Within r2SCAN, monoclinic Hf2ZnGe2 (C2/m, monoclinic) is found to have an absorption of a small sphere in water (400 to 700 nm) of 12 μm²/μm³ and an absorption of a small sphere in water (700 to 1350 nm) of 4.5 μm²/μm³.
Within r2SCAN, hexagonal Zr3Ni2RuGa3 (P-62m, hexagonal) is found to have an absorption of a small sphere in water (400 to 700 nm) of 9.0 μm²/μm³ and an absorption of a small sphere in water (700 to 1350 nm) of 4.5 μm²/μm³.
Within r2SCAN, orthorhombic La6Ag5Sn (Immm, orthorhombic) is found to have an absorption of a small sphere in water (400 to 700 nm) of 23 μm²/μm³ and an absorption of a small sphere in water (700 to 1350 nm) of 6.4 μm²/μm³.
Within r2SCAN, hexagonal HfN (P63/mmc, hexagonal) is found to have an absorption of a small sphere in water (400 to 700 nm) of 22 μm²/μm³ and an absorption of a small sphere in water (700 to 1350 nm) of 7.3 μm²/μm³.
Within r2SCAN, In7Sn3Bi2 (P2/m) is found to have an absorption of a small sphere in water (400 to 700 nm) of 6.2 μm²/μm³ and an absorption of a small sphere in water (700 to 1350 nm) of 1.4 μm²/μm³.
Within r2SCAN, orthorhombic Ba3GaGe3 (Imm2, orthorhombic) is found to have an absorption of a small sphere in water (400 to 700 nm) of 12 μm²/μm³ and an absorption of a small sphere in water (700 to 1350 nm) of 7.5 μm²/μm³.
Within r2SCAN, monoclinic Cu5Au5Al2 (C2/m, monoclinic) is found to have an absorption of a small sphere in water (400 to 700 nm) of 25 μm²/μm³ and an absorption of a small sphere in water (700 to 1350 nm) of 1.5 μm²/μm³.
tetragonal MnCuAu2 (I4/mmm, tetragonal) was studied in r2SCAN, where its absorption of a small sphere in water (400 to 700 nm) equals 18 μm²/μm³ and its absorption of a small sphere in water (700 to 1350 nm) equals 4.2 μm²/μm³.
Within r2SCAN, orthorhombic CaAgAu2 (Cmcm, orthorhombic) is found to have an absorption of a small sphere in water (400 to 700 nm) of 37 μm²/μm³ and an absorption of a small sphere in water (700 to 1350 nm) of 3.6 μm²/μm³.
Within r2SCAN, hexagonal Zr4Ti3 (P63/m, hexagonal) is found to have an absorption of a small sphere in water (400 to 700 nm) of 12 μm²/μm³ and an absorption of a small sphere in water (700 to 1350 nm) of 3.8 μm²/μm³.
Within r2SCAN, CaMg2Ag3 (P4/mmm) is found to have an absorption of a small sphere in water (400 to 700 nm) of 21 μm²/μm³ and an absorption of a small sphere in water (700 to 1350 nm) of 2.5 μm²/μm³.
Within r2SCAN, orthorhombic Y3Ni4Si4 (Immm, orthorhombic) is found to have an absorption of a small sphere in water (400 to 700 nm) of 25 μm²/μm³ and an absorption of a small sphere in water (700 to 1350 nm) of 7.7 μm²/μm³.
orthorhombic YNi3Rh2 (Cmmm, orthorhombic) was studied in r2SCAN, where its absorption of a small sphere in water (400 to 700 nm) equals 14 μm²/μm³ and its absorption of a small sphere in water (700 to 1350 nm) equals 3.5 μm²/μm³.
Within r2SCAN, monoclinic Ca2ZnGa3 (Cm, monoclinic) is found to have an absorption of a small sphere in water (400 to 700 nm) of 11 μm²/μm³ and an absorption of a small sphere in water (700 to 1350 nm) of 4.9 μm²/μm³.
Within r2SCAN, cubic Ni6Zn2B (Fm-3m, cubic) is found to have an absorption of a small sphere in water (400 to 700 nm) of 22 μm²/μm³ and an absorption of a small sphere in water (700 to 1350 nm) of 3.9 μm²/μm³.
rhombohedral CeYSeS (R3m, rhombohedral) was studied in r2SCAN, where its absorption of a small sphere in water (400 to 700 nm) equals 44 μm²/μm³ and its absorption of a small sphere in water (700 to 1350 nm) equals 8.2 μm²/μm³.